Computed values

formula  symmetry  case  functional  result  measured
Sc₅Ir₆Ga  Immm, #71  -  DFT-r2SCAN  colour CIELAB (L*) 77; colour CIELAB (a*) 2; colour CIELAB (b*) 17; colour CIELAB (C*) 17  -
GeP  -  Si(P) in a sheet, sublattice concentration 1/18  DFT-r2SCAN  net spin moment of the cell 1 μB; largest spin moment on one atom 0.222 μB  -
Ca₂HfO₄ (111)  Pbam, #55  -  DFT-r2SCAN  surface ionization energy 4.93 eV  -
orthorhombic Li₂NiO₂  -  -  r²SCAN+U  calculated band gap 2.15 eV  -
LaFe₄Sb₁₂  Im3̄, #204  -  DFT-r2SCAN  bulk modulus 72 GPa  bulk modulus = 89 GPa (skutterudite, 298 K, 99% dense)
ZrRhSb  F-43m  +1% biaxial strain in the (110) plane  SCAN+rVV10  volume 20.7 Å³ per atom  -
Mg₅S₄Se  R3m, #160  -  DFT-PBEsol  lowest optical phonon at the zone centre (negative if imaginary) 40.79 cm⁻¹; mean electronic relative permittivity 4.279; long-wavelength refractive index (mean over directions) 2.068; birefringence (extraordinary less ordinary index) -0.004  -
LaScRu  P4/nmm, #129  -  DFT-HSE06  volume 23.3 Å³ per atom  -